VMo2 (Cmcm) / DFT (r2SCAN) / free-carrier plasma frequency 6.85 eV / root mean square (RMS) electron velocity on the Fermi surface 7.20 ×10⁵ m/s / ρ·λ 8.05 ×10⁻¹⁶ Ω m² / plasma frequency along the direction where it is lowest 6.17 eV / maximum plasma energy ħω_p 7.19 eV / ρλ along the most favorable axis 7.56 ×10⁻¹⁶ Ω m²
VCoNi2Si5(010) slab (Imm2), slab thickness = 7.6 Å / TM / work function φ 4.79 eV
Zr4C2Sb (Cmcm) / DFT (r2SCAN) / Zr–C nearest-neighbor distance 2.30 Å / Zr–Sb nearest-neighbor distance 2.83 Å
Ti3MoCN (Imm2) / r²SCAN+SOC (remark: doubtful: it includes the strain energy of another functional's geometry) / formation energy -0.91 eV atom⁻¹
Cs6Dy21S34Cl (C2/m) / r²SCAN+rVV10 / electron m* at 17° relative to [101] 0.57 m₀ / electron effective mass along b 0.63 m₀ / electron m* at 2° relative to [10−1] 0.70 m₀
ordered In0.125Al0.875N (Cm) / DFT (r2SCAN) / 5s-projected electron count per In site in the occupied bands 0.7 / normalized first moment of the occupied In 5s projected density of states about the VBM -5.75 eV / 5p-projected electron count per In site in the occupied bands 0.9 / normalized first moment of the occupied In 5p projected density of states about the VBM -2.49 eV / 3p-projected electron count per Al site in the occupied bands 0.8 / normalized first moment of the occupied Al 3p projected density of states about the VBM -3.03 eV
NdNiGe2 (Cmcm), (110) surface, no spin / DFT (r2SCAN) / specific surface energy 1.22 J m-2
YPd2Ag (Fm-3m) / DFT (r2SCAN) / free-carrier plasma frequency 6.11 eV / root mean square (RMS) electron velocity on the Fermi surface 7.35 ×10⁵ m/s / ρ·λ 10.0 ×10⁻¹⁶ Ω m²
ordered GaTe0.25Se0.75 (Cm) / TASK (remark: doubtful) / electron effective mass 0.34 m₀
Mg4SnTaN6(131) slab (C2) / DFT (r2SCAN) / specific surface energy 1.10 J m-2
ordered Mg0.25Zn0.75S0.25Te0.75 (R3m) / PET-OMat-S (machine-learned potential) / min. optical phonon freq. at Γ (imag. as negative) 32.39 cm⁻¹
Rb2Li2SrF7 (C2/m) / DFT (r2SCAN) / E_above_hull 42 meV/atom / cohesive energy 4.11 eV atom⁻¹ / volumetric mass density 3.99 g/cm³